When GaCaSr3LiAs4 [#8] is calculated with DFT (PBE), the unit cell volume is 544.4 Å³ and the number of formula units Z is 2. When W2HgSe4 [#164] is calculated with r2SCAN+rVV10, the volume of the conventional unit cell (Z = 1) is 152.5 Å³ and the volume per atom is 21.79 Å³. When zincblende CuI is calculated with DFT (PBEsol), the conventional cell volume (8 atoms) is 209.5 Å³. We ran r2SCAN+rVV10 on C8H12MgN2O8 [P21/c] and found that its volume of the conventional unit cell is 497.9 Å³ and its number of formula units Z is 2. We ran WC on BiBaO2I [#107] and found that its volume of the conventional unit cell (Z = 2) is 237.1 Å³ and its volume per atom is 23.71 Å³. When IrPt4 [I4/m] is calculated with DFT (PBEsol), the unit cell volume is 148.3 Å³ and the number of formula units Z is 2. When C3H6S [P21/c] is calculated with rVV10 (remark: doubtful), the unit cell volume (40 atoms) is 393.9 Å³ and the volume per atom is 9.847 Å³. When MoHfSi [#46] is calculated with PET-OMat-S (machine-learned potential), the unit cell volume (Z = 4) is 197.7 Å³ and the volume per atom is 16.48 Å³. When CaHF [#59] is calculated with CHGNet 0.3.0 (machine-learned potential), the conventional cell volume is 82.55 Å³ and the number of atoms in the cell is 6. We ran MACE-MPA-0 (machine-learned potential) on SnK2F4 [#139] and found that its cell volume V (14 atoms) is 310.1 Å³ and its volume per atom is 22.15 Å³. When alpha-Ti is calculated with DFT (PBEsol), the unit-cell volume is 33.44 Å³ and the number of atoms in the cell is 2. When LiO8 [#12] is calculated with BEEF-vdW, the unit-cell volume (Z = 2) is 199.8 Å³. We ran r2SCAN+rVV10 on C16H22O10Pb2 [#2] and found that its conventional cell volume (50 atoms) is 483.0 Å³ and its volume per atom is 9.660 Å³. When Sn2Ag3Pd3 [#6] is calculated with PET-OMat-S (machine-learned potential), the unit-cell volume is 153.5 Å³ and the number of atoms in the cell is 8. We ran r2SCAN+rVV10 on Ta7S [#129] and found that its cell volume V (16 atoms) is 281.0 Å³. When Co2Cr [#62] is calculated with MACE-MPA-0 (machine-learned potential), the volume of the conventional unit cell (Z = 4) is 128.0 Å³ and the volume per atom is 10.66 Å³.